uzonite (tetraarsenic pentasulfide)
functional: r²SCAN+rVV10
unit cell volume: 452.7 Å³
number of atoms in the cell: 18
volume per atom: 25.15 Å³

Cs3SbS2F4 (Pc, monoclinic)
functional: r²SCAN+rVV10
unit cell volume: 1053 Å³
number of formula units Z: 4

cubic LaAlO3 (Pm-3m)
functional: r²SCAN
unit cell volume (Z = 1): 54.31 Å³

chalcopyrite lithium gallium ditelluride (I-42d, tetragonal)
functional: HSE06
unit cell volume: 480.6 Å³
number of atoms in the cell: 16
volume per atom: 30.04 Å³

ordered Mg0.4Cd0.6S0.2Te0.8 (Imm2, orthorhombic)
functional: PBEsol
remark: doubtful: it relaxed to a cell whose proportions differ from the given one's by over 8%
unit cell volume (20 atoms): 630.9 Å³
volume per atom: 31.54 Å³

ZrMn6GaPb5 (P-6m2)
functional: LDA
remark: not the ground state
unit cell volume: 218.3 Å³
number of formula units Z: 1
volume per atom: 16.79 Å³

Sn2WO5 (C2/m, monoclinic)
functional: r²SCAN+rVV10
unit cell volume (Z = 4): 514.2 Å³

VMo2NbS8 (P2/m)
functional: PET-OMAD-S (machine-learned potential)
unit cell volume (Z = 1): 194.1 Å³

InGa4AlP6 (P3m1, trigonal)
functional: PBEsol
unit cell volume: 252.0 Å³
number of atoms in the cell: 12
volume per atom: 21.00 Å³

Ca2TeSO8 (P-4m2, tetragonal)
functional: PBEsol
unit cell volume (Z = 1): 345.1 Å³

Sr2TiSnO6 (P4/mmm, tetragonal)
functional: PBEsol
unit cell volume (10 atoms): 126.1 Å³

ordered MgSiP0.5Sb0.5As (C2, monoclinic)
functional: vdW-DF3-opt1
unit cell volume (16 atoms): 385.6 Å³

PuNiAs (P63/mmc, hexagonal)
functional: r²SCAN
unit cell volume: 112.9 Å³
number of formula units Z: 2

Ba4SSe3 (P4/mmm)
functional: PET-OMAD-S (machine-learned potential)
unit cell volume: 275.9 Å³
number of atoms in the cell: 8

Ce (P63/mmc)
functional: LDA
unit cell volume: 44.79 Å³
number of atoms in the cell: 2
volume per atom: 22.39 Å³

Al4PN3 (P-43m)
functional: AM05
unit cell volume: 101.8 Å³
number of formula units Z: 1

Fe5Ti2O10 (P1, triclinic)
functional: r²SCAN+U
unit cell volume (17 atoms): 180.0 Å³

IrSeI (P63mc, hexagonal)
functional: vdW-DF3-opt2
unit cell volume (Z = 2): 146.8 Å³
volume per atom: 24.46 Å³

Ru2CoNi4 (Imm2, orthorhombic)
functional: PBEsol
unit cell volume (Z = 2): 157.7 Å³

Gd2Ni8PbGe (Immm, orthorhombic)
functional: PET-OMat-S (machine-learned potential)
unit cell volume: 363.3 Å³
number of atoms in the cell: 24

Ca5P8 (C2/m, monoclinic)
functional: r²SCAN
unit cell volume (26 atoms): 585.0 Å³
volume per atom: 22.50 Å³

vacancy-ordered double perovskite cesium chlorostannate (Fm-3m, cubic)
functional: PBE
unit cell volume: 1237 Å³
number of formula units Z: 4

Hf15Ti7RuWO48 (Cmm2, orthorhombic)
functional: r²SCAN
unit cell volume (Z = 2): 1701 Å³

HfZrSi4C6 (Cm, monoclinic)
functional: HSE06
unit cell volume: 288.8 Å³
number of formula units Z: 2